Simulation summary

r²SCAN predicts that AlGe in P-1, No. 2 has a G of 44.0 GPa, a tensile modulus of 107 GPa, a Poisson's ratio σ of 0.22, a theoretical density of 3.91 g/cm³, a K of 59.3 GPa and a universal anisotropy index A^U of 0.84.

AM05 predicts that HgSSnTe in P2/m, No. 10 has a density of states N(E) averaged over approximately E_F ± 0.2 eV of 0.259 states/eV per atom.

r²SCAN predicts that ClO3ScTe in Pnma, No. 62 has a calculated bandgap energy of 4.09 eV.

r²SCAN predicts that YFePd6 in P4/mmm has a d ln M/d ln V of 0.06 and a K of 156 GPa.

r²SCAN predicts that CoCuHfRh in Pmmm, No. 47 has an unscreened Drude plasma frequency ħω_p of 3.80 eV, a lowest of the three principal unscreened plasma energies of 2.90 eV, an energy of the lowest plasmon mode of 15.64 eV, an opaque-surface solar absorptance α_sol of 44 %, a daylight transmittance of a 10 nm film of 11 % and a width of the energy range where the principal components of Re ε differ in sign of 0.00 eV.

r2SCAN+rVV10 predicts that amorphous Te0.72In0.18Sb0.1 (remark: a learned potential made the glass) has a density (d) of 5.851 g/cm³, a tensile modulus of 23.3 GPa, a mean coordination number ⟨r⟩ of 2.89, an average distance between bonded atoms of 2.881 Å and a formation energy of -0.115 eV atom⁻¹.

r2SCAN+rVV10 with HSE06 band edges gives a vacant I site (Va_I) in BiI3 in P-31m, No. 162 (remark: further charges may be stable) a PL band width W(300 K) for hole capture by the -1 state of 0.40 eV.

PBEsol+DMFT at 600 K with a fixed double counting predicts that Nb2Mn2Al in C2/m (double counting: fixed, bands: pbesol, kelvin: 600) has a magnetic-ion character at the poorer band edge in DMFT, set to 0 if gapless or if a wide band determines the gap of 0.00 %.